Computed values

Calculations on rhombohedral TaCoBa2O6 (R-3m) with r²SCAN+U yield a conventional cell volume (hexagonal axes) of 799.8 Å³ and a number of formula units Z of 6.
With TM, we obtain for monoclinic Ag2PdY3 (C2/m) a volume of the conventional unit cell of 270.9 Å³ and a number of formula units Z of 2.
Calculations on C6H14AuN4O12 (P-1) with r²SCAN+D3(BJ) yield a conventional cell volume (Z = 1) of 335.4 Å³.
Calculations on cubic Laves phase Fe2Lu with vdW-DF2 yield a volume of the conventional unit cell of 387.6 Å³, a number of formula units Z of 8 and a volume per atom of 16.15 Å³.
With DFT-r2SCAN, we obtain for tetragonal FeCrGe (I4/mmm) a conventional cell volume of 171.8 Å³ and a number of atoms in the cell of 12.
With DFT-PBE, we obtain for cubic AlMo2 (Fm-3m) a unit-cell volume of 212.9 Å³ and a number of atoms in the cell of 12.
With BEEF-vdW, we obtain for hexagonal Lu5Si3 (P6_3/mcm) a conventional cell volume (Z = 2) of 359.7 Å³.
With r²SCAN+rVV10, we obtain for AuSnBO4 (P1) a conventional cell volume of 844.9 Å³ and a number of formula units Z of 10.
Calculations on Pd4CuSn (C2/m) with DFT-r2SCAN yield a unit cell volume (Z = 2) of 182.0 Å³.
With DFT-r2SCAN, we obtain for cubic Al2Hf (Fd-3m) a cell volume (Z = 8) of 409.2 Å³.
With r²SCAN+rVV10, we obtain for Al2GeSiTe6 (P-1) a unit cell volume of 584.4 Å³, a number of formula units Z of 2 and a volume per atom of 29.22 Å³.
With DFT-r2SCAN, we obtain for tetragonal Al10NiLa2 (I4/mmm) a volume of the conventional unit cell (Z = 2) of 509.9 Å³ and a volume per atom of 19.61 Å³.
With r²SCAN+rVV10, we obtain for monoclinic ordered BiI0.5Br0.5 (C2/m) a unit-cell volume of 609.6 Å³ and a number of atoms in the cell of 16.
With PBE0+SOC, we obtain for InGa2AlSb2As2 (Cm) a unit cell volume (16 atoms) of 434.6 Å³.
With DFT-PBEsol, we obtain for CaCu5-type Ni5La (P6/mmm) a volume of the conventional unit cell of 82.02 Å³ and a number of atoms in the cell of 6.
Calculations on orthorhombic Mn7PrTmP4 (Pmn2_1) with DFT-PBE yield a unit cell volume of 372.1 Å³ and a number of formula units Z of 2.
With DFT-r2SCAN, we obtain for Fe2N (P-1) a unit cell volume of 122.6 Å³ and a number of atoms in the cell of 12.
With PET-OMat-S (machine-learned potential), we obtain for tetragonal Pd2Fe2Cr (I4/mmm) a volume of the conventional unit cell (Z = 2) of 130.2 Å³.
With DFT (LDA), we obtain for rhombohedral InZnScO4 (R3m) a cell volume V (hexagonal axes) of 257.7 Å³ and a number of atoms in the cell of 21.
With DFT-r2SCAN, we obtain for L12 Al3Lu a volume of the conventional unit cell (Z = 1) of 71.96 Å³ and a volume per atom of 17.99 Å³.
With PBEsol+D3(BJ)+SOC, we obtain for tetragonal SnAgBaNaSe4 (I-4) a unit cell volume (Z = 2) of 425.9 Å³.
Calculations on W3Mo2Ni (Amm2) with r²SCAN+rVV10 yield a volume of the conventional unit cell (12 atoms) of 178.9 Å³.
With DFT-r2SCAN, we obtain for trigonal AlGa3In2N6 (P3m1) a volume of the conventional unit cell of 150.9 Å³ and a number of atoms in the cell of 12.
Calculations on monoclinic CdMgS2 (Cm) with DFT-PBEsol yield a unit-cell volume of 377.3 Å³ and a number of formula units Z of 4.